Q: What does r2SCAN+rVV10 with HSE06 band edges give for Zr incorporated on the Y sublattice (Zr_Y) in YMgAlSe4 (#74)?
A: The (+/0) donor level above the valence band is 1.37 eV and the (+/0) donor level below the conduction band is 0.03 eV.

Task: estimate the hybrid DFT (HSE06) result for a vacancy on the P sublattice (V_P) in BaP4Te2 (#62) (4c site (0.38, 0.25, 0.12)) (remark: further charges may be stable).
Answer: (+/-) transition level above the valence band 1.09 eV and (+/-) transition level below the conduction band 0.62 eV

Task: estimate the DD-RSH-CAM result for a vacancy on the P sublattice (V_P) in Ca3Ge2P4 (#14) (atomic position 4e: 0.0, 0.56, 0.75) (remark: further charges may be stable).
Answer: (+/0) donor level above the valence band 1.43 eV and (+/0) donor level below the conduction band 0.04 eV

Task: estimate the r2SCAN with HSE06 band edges result for N incorporated on the O sublattice (N_O) in GaAl7O12 (#148) (crystallographic site 18f, atomic coordinates (0.0, 0.16, 0.25)).
Answer: (0/-) acceptor level above the valence band 3.00 eV and (0/-) acceptor level below the conduction band 4.40 eV

Task: estimate the DD-RSH-CAM result for N on O's site in Sr2AlNbO6 (Fm-3m).
Answer: (+/0) donor level above the valence band 2.16 eV, (+/0) donor level below the conduction band 3.57 eV, (0/-) acceptor level above the valence band 2.34 eV and (0/-) acceptor level below the conduction band 3.39 eV

Q: What does r2SCAN with HSE06 band edges give for a Se interstitial (Se_i) in AgCuAl2Se4 (#121)?
A: The (+/0) donor level above the valence band is 0.49 eV, the (+/0) donor level below the conduction band is 1.26 eV, the (0/-) acceptor level above the valence band is 1.61 eV, the (0/-) acceptor level below the conduction band is 0.13 eV, the (-/2-) double acceptor level above the valence band is 1.73 eV and the (-/2-) double acceptor level below the conduction band is 0.01 eV.

Q: What does DD-RSH-CAM give for an O interstitial (O_i) in Sr2(NO3)(OH)3 (#189)?
A: The (0/2-) transition level above the valence band is 5.32 eV and the (0/2-) transition level below the conduction band is 2.21 eV.

Task: estimate the hybrid DFT (HSE06) result for a Sr interstitial (Sr_i) in BaSrO2 (#166) (remark: further charges may be stable).
Answer: (2+/+) double donor level above the valence band 3.97 eV, (2+/+) double donor level below the conduction band 0.03 eV, (+/0) donor level above the valence band 4.00 eV and (+/0) donor level below the conduction band 0.00 eV